Task: estimate the r2SCAN+U result for CuLiNaF4 [Imma, No. 74].
Answer: magnetic moment per atom 0.00 μB/atom

Q: What does HISS give for neutral v_La (site 1 of 3) in Ir3La7 [P63mc, No. 186] (40-atom cell)?
A: The near-Fermi-level density of states (DOS, window half-width ≈ 0.4 eV) is 0.847 states/eV per atom.

Q: What does r2SCAN give for Ir8CuBa7F48 [P1, No. 1]?
A: The mean atomic volume is 14.3 Å3/atom.

Q: What does r2SCAN give for K2AuHF6 [P-1, No. 2]?
A: The K 3p electron count per atom (filled states) is 6.0, the band center ε_3p − E_VBM of occupied K states is -9.84 eV, the Au 5d electron count per atom (filled states) is 8.6, the band center ε_5d − E_VBM of occupied Au states is -2.46 eV, the H 1s electron count per atom (filled states) is 0.3 and the band center ε_1s − E_VBM of occupied H states is -4.96 eV.

Task: estimate the r2SCAN shifted to the HSE06 gap result for Rb2O2F6 [P1, No. 1].
Answer: index of refraction at 589 nm along a principal axis tilted 7° from a 1.43, refractive index n at 10° from [010] (λ = 589 nm) 1.93 and n (λ = 589 nm, E nearly ⊥ ab) 2.53

Q: What does r2SCAN give for Ba5PN5 [C2/m, No. 12]?
A: The K is 32.6 GPa.

Task: estimate the r2SCAN result for ZnCa2AsP [Cmc21, No. 36].
Answer: shear modulus μ 34.6 GPa, elastic modulus (E) 85.6 GPa, Poisson ratio 0.24, density ρ 3.67 g/cm3, K 52.0 GPa and universal anisotropy index A^U 0.68

Task: estimate the r2SCAN+U result for MnZnAsO6 [P-31c, No. 163].
Answer: average atomic basin volume of zinc from Bader analysis 8.8 Å³, average atomic basin volume of manganese from Bader analysis 6.5 Å³, average atomic basin volume of arsenic from Bader analysis 5.7 Å³ and average atomic basin volume of oxygen from Bader analysis 11.3 Å³

Q: What does r2SCAN give for Sn4CuPtLa2 [Amm2, No. 38]?
A: The La 5d electron count per atom (filled states) is 2.1, the mean energy of the filled lanthanum 5d states measured from the Fermi level is -2.35 eV, the La 4f electron count per atom (filled states) is 0.2, the mean energy of the filled lanthanum 4f states measured from the Fermi level is -1.57 eV, the Pt 5d electron count per atom (filled states) is 9.0 and the mean energy of the filled platinum 5d states measured from the Fermi level is -3.87 eV.

Task: estimate the r2SCAN with HSE06 band edges result for v_Sc in half-Heusler BiNiSc [F-43m, No. 216] (in the growth that favours it most).
Answer: E_form at the VBM (q = 0) 0.94 eV, E_form at the VBM (q = -1) 0.96 eV, E_form at the VBM (q = -2) 1.01 eV and E_form at the VBM (q = -3) 1.14 eV

Q: What does a learned potential, on a structure that the potential relaxed and DFT didn't give for Ru3Y5 [Pnma, No. 62]?
A: The MLIP-relaxed volume (no DFT relaxation) is 22.98 Å3/atom, the formation energy from a machine-learning potential on its own relaxed structure without DFT relaxation is -0.232 eV per atom and the energy relative to competing phases from a machine-learning potential, on a geometry optimized with the potential but not with DFT is 84 meV per atom.

Task: estimate the r2SCAN with HSE06 band edges result for S_O in TaLiO2 [P63/mmc, No. 194] (in the growth that favours it most).
Answer: E_form at the VBM (q = 0) 1.79 eV, E_form at the VBM (q = -1) 4.52 eV and E_form at the VBM (q = -2) 7.37 eV